ThAl3(10-10) [P63/mmc], Th termination above Al by DFT-r2SCAN => mean tensile surface stress (τ11 + τ22)/2 0.1 N/m
Ba2Au6AlSi [Immm] by DFT-r2SCAN => ωp 4.34 eV, r.m.s. Fermi speed 7.76 ×10⁵ m/s, product of resistivity and mean free path 21.0 ×10⁻¹⁶ Ω m², ħω_p,min 4.28 eV, plasma frequency along the direction where it is highest 4.39 eV, electrical resistivity times electron mean free path (ρ·λ) for transport along the best axis 20.4 ×10⁻¹⁶ Ω m²
Rb4CdBr6 [R-3c] by r2SCAN and r2SCAN+rVV10 => high-frequency dielectric constant ε∞ 2.83, ε0 − ε∞ 2.94, refractive index (RI) 1.68, n_max − n_min 0.001, sub-gap reflectivity R 0.065, αel 35.3 Å³ per formula unit
elemental sulfur [Cmme], at p = 1.5 GPa by PET-OMat-S+D3(BJ) (machine-learned potential) (remark: doubtful: it relaxed to a cell whose proportions differ from the given one's by over 8%) => lowest optical phonon frequency at Γ (imaginary shown as negative) 126.1 cm^-1